CaWS4 in I41/a / DFT (LDA) / unit-cell volume: 539.2 Å³ / number of atoms in the cell: 24
trigonal Zr₃HfCN₃ in P3m1 / DFT (r2SCAN) / unit-cell volume (8 atoms): 97.67 Å³
trigonal PbBr₂ in P-3m1 / rev-vdW-DF2 / unit-cell volume (Z = 1): 106.0 Å³
rhombohedral BiFeO3 in R3c / PET-OMat-S (machine-learned potential) / unit-cell volume (hexagonal axes): 388.0 Å³ / number of atoms in the cell: 30
tetragonal ZnLi₂OSe in P4/mmm / MACE-MPA-0 (machine-learned potential) / unit-cell volume: 65.97 Å³ / number of atoms in the cell: 5
rhombohedral BiSb₃Se₃Te₃ in R3m / PBE+D3(BJ) / unit-cell volume (hexagonal axes, Z = 3): 874.9 Å³
rhombohedral Sr₂CaAs₂O₈ in R-3m / DFT (r2SCAN) / unit-cell volume (hexagonal axes, Z = 3): 528.1 Å³
rhombohedral Mo₃WTi₄C₄ in R3m / hybrid DFT (HSE06) / unit-cell volume (hexagonal axes): 447.3 Å³ / number of atoms in the cell: 36